Computed values

At the DFT (r2SCAN) level, Hf₂ScN [P3m1] shows a unit cell volume of 1350 Å³, a number of atoms in the cell of 80 and a volume per atom of 16.88 Å³. According to DFT (LDA), PtCoO2 [R-3m] has a conventional cell volume (hexagonal axes, 12 atoms) of 117.9 Å³. According to PET-OMAD-S (machine-learned potential), WSi₃C₄ [Amm2] has a volume of the unit cell of 176.8 Å³, a number of atoms in the cell of 16 and a volume per atom of 11.05 Å³. At the PBEsol+D3 level, ZB indium(III) phosphide shows a unit cell volume (8 atoms) of 203.5 Å³. According to DFT (r2SCAN), Sc₂BiCaO₆ [R3] has a unit cell volume (hexagonal axes) of 393.0 Å³ and a number of atoms in the cell of 30. According to DFT (r2SCAN), TaSe₃ (tantalum triselenide) [P2₁/m] has a volume of the conventional unit cell (Z = 2) of 176.5 Å³. According to CHGNet 0.3.0 (machine-learned potential), SnZrPb₂O₆ [P4/mmm] has a cell volume V (10 atoms) of 145.1 Å³. According to DFT (PBEsol), BiHfMg [P4/nmm] has a unit cell volume of 140.6 Å³ and a number of formula units Z of 2. At the hybrid DFT (HSE06) level, LiPd2Au9 [P-3m1] shows a unit cell volume of 201.1 Å³ and a number of atoms in the cell of 12. According to PET-OMAD-S+D3(BJ) (machine-learned potential), InSb₃Te₆ [Pm] has a unit cell volume of 291.9 Å³, a number of atoms in the cell of 10 and a volume per atom of 29.19 Å³. According to DFT (r2SCAN), Ru₃Co₃W₂ [P-6m2] has a cell volume of 104.1 Å³ and a number of atoms in the cell of 8. According to PBE+U, Cr₃LaB₄O₁₂ [R32] has a cell volume (hexagonal axes, 60 atoms) of 624.6 Å³.